Simulation summary

orthorhombic YCuS₂ [P2₁2₁2₁, No. 19] / r2SCAN meta-GGA / energy spacing of the two uppermost valence bands 0.00 eV